Calculated properties

| Compound | Symmetry | Functional | Result |
|---|---|---|---|
| K3Li2F7 | P2/m | DFT-HSE06 | max. abs. magnetic moment per F atom (within atomic spheres) 0.48 μ_B |
| TlCdVF6 | Imma | DFT-HSE06 | max. abs. magnetic moment per V atom (within atomic spheres) 1.52 μ_B |
| CaLaFe2O6 | P21/m | DFT-HSE06 | max. abs. magnetic moment per Fe atom (within atomic spheres) 3.95 μ_B |
| C4H12Cl2CuN20 | P4nc | DFT-HSE06 | max. abs. magnetic moment per Cu atom (within atomic spheres) 0.76 μ_B |
| BaHgF$_{6}$ | R$\bar{3}$m | DFT-HSE06 | max. abs. magnetic moment per Hg atom (within atomic spheres) 0.59 μ_B; max. abs. magnetic moment per F atom (within atomic spheres) 0.23 μ_B |
| Fe$_{7}$(HPO$_{4}$)$_{4}$(PO$_{4}$)$_{2}$ | P$\bar{1}$ | DFT-HSE06 | max. abs. magnetic moment per Fe atom (within atomic spheres) 3.54 μ_B |
| Cu$_{3}$Mo$_{2}$O$_{8}$(OH)$_{2}$ | P2$_{1}$/c | DFT-HSE06 | max. abs. magnetic moment per Cu atom (within atomic spheres) 0.77 μ_B |
| TlSrMnCl$_{6}$ | P$\bar{3}$ | DFT-HSE06 | max. abs. magnetic moment per Mn atom (within atomic spheres) 4.37 μ_B |
| Rb$_{3}$Cu$_{2}$CoF$_{9}$ | Cm | DFT-HSE06 | max. abs. magnetic moment per Co atom (within atomic spheres) 2.62 μ_B; max. abs. magnetic moment per Cu atom (within atomic spheres) 0.82 μ_B |
| FeIn$_{2}$AlO$_{6}$ | R3 | DFT-HSE06 | max. abs. magnetic moment per Fe atom (within atomic spheres) 4.02 μ_B; max. abs. magnetic moment per O atom (within atomic spheres) 0.12 μ_B |
| Li$_{2}$NiZrO$_{4}$ | I$\bar{4}$m2 | DFT-HSE06 | max. abs. magnetic moment per Ni atom (within atomic spheres) 1.68 μ_B |
| CsRb2Pa3S8 | Cm | DFT-HSE06 | max. abs. magnetic moment per Pa atom (within atomic spheres) 0.91 μ_B |